First-principles data

r2SCAN run on Zn5TeSe4 in I-4m2, #119, at 600 kelvin finished: lattice contribution to the thermal conductivity = 5.0 W/(m K), lattice thermal conductivity κl in the absence of isotopic disorder = 5.1 W/(m K), phonon thermal conductivity κph in grains of size 100 nm = 3.1 W/(m K), lattice thermal diffusivity = 2.9 mm²/s, CV/V = 1.72 MJ/(m³ K), anharmonic phonon linewidth as a percentage of phonon frequency (weighted by heat capacity) = 2.7
r2SCAN run on Pd7GeAs2 in I4/mmm, #139 finished: calculated band gap = 0.00 eV
HSE06 run on MgHgO2 in C2/c, #15 finished: electronic dielectric constant = 4.53, RI = 2.13, optical anisotropy Δn = 0.270, normal-incidence reflectivity from ε∞ = 0.130, high-frequency polarizability α∞ = 6.72 Å³ per formula unit
r2SCAN+U run on Y2CoF8 in C2/m, #12 finished: bulk modulus K = 89 GPa